Computed values

La12Ga5Sn (Immm)
functional: DFT-r2SCAN
nearest neighbours (Ga–Ga): 2.58 Å
nearest neighbours (La–Ga): 3.07 Å
nearest neighbours (La–Sn): 3.54 Å

Sr8AsN4 (C2/m)
functional: r2SCAN+rVV10
nearest neighbours (Sr–N): 2.50 Å
nearest neighbours (Sr–As): 3.12 Å

Pb(XeF₂)₃(PF₆)₂ (C2/m)
functional: r2SCAN+rVV10
nearest neighbours (P–F): 1.59 Å
nearest neighbours (Xe–F): 2.00 Å
nearest neighbours (Pb–F): 2.45 Å

Y₆MgAg₅ (Immm)
functional: DFT-r2SCAN
nearest neighbours (Y–Ag): 3.07 Å
nearest neighbours (Y–Mg): 3.20 Å

MgInBi₂ (P4/mmm)
functional: r2SCAN+rVV10
nearest neighbours (Mg–Bi): 3.21 Å
nearest neighbours (In–In): 3.49 Å

Ba₂SrTcO₆ (P2₁/c)
functional: DFT-r2SCAN
nearest neighbours (Tc–O): 1.90 Å
nearest neighbours (Sr–O): 2.41 Å
nearest neighbours (Ba–O): 2.71 Å

Mg5Al2Sn (I4/mcm)
functional: DFT-r2SCAN
nearest neighbours (Al–Al): 2.62 Å
nearest neighbours (Mg–Al): 2.78 Å
nearest neighbours (Mg–Sn): 3.02 Å

Mg2AgAl (Cmcm)
functional: DFT-r2SCAN
nearest neighbours (Al–Al): 2.60 Å
nearest neighbours (Ag–Al): 2.63 Å
nearest neighbours (Mg–Ag): 2.76 Å